First-principles data

crystal  space group  method  result
V3O2F6  P-1  r²SCAN+U  24 component of the elastic stiffness tensor in Voigt notation 3.5 GPa; 25 component of the elastic stiffness tensor in Voigt notation 0.2 GPa; 26 component of the elastic stiffness tensor in Voigt notation -3.6 GPa; 34 component of the elastic stiffness tensor in Voigt notation 10.8 GPa; 35 component of the elastic stiffness tensor in Voigt notation 4.5 GPa; 36 component of the elastic stiffness tensor in Voigt notation -3.9 GPa
monoclinic K2LiO4V  C2/m, monoclinic  DFT (r2SCAN)  11 component of the elastic stiffness tensor in Voigt notation 48.7 GPa; 12 component of the elastic stiffness tensor in Voigt notation 39.9 GPa; 13 component of the elastic stiffness tensor in Voigt notation 23.9 GPa; 22 component of the elastic stiffness tensor in Voigt notation 73.6 GPa; 23 component of the elastic stiffness tensor in Voigt notation 20.4 GPa; 33 component of the elastic stiffness tensor in Voigt notation 81.7 GPa
Sb4O5F2  P21/c  r²SCAN+rVV10  44 component of the elastic stiffness tensor in Voigt notation 37.4 GPa; 55 component of the elastic stiffness tensor in Voigt notation 24.0 GPa; 66 component of the elastic stiffness tensor in Voigt notation 1.9 GPa; 15 component of the elastic stiffness tensor in Voigt notation 2.3 GPa; 25 component of the elastic stiffness tensor in Voigt notation 3.8 GPa; 35 component of the elastic stiffness tensor in Voigt notation -6.6 GPa
orthorhombic Au6ScY  Pmm2, orthorhombic  DFT (r2SCAN)  44 component of the elastic stiffness tensor in Voigt notation 48.7 GPa; 55 component of the elastic stiffness tensor in Voigt notation 26.7 GPa; 66 component of the elastic stiffness tensor in Voigt notation 30.9 GPa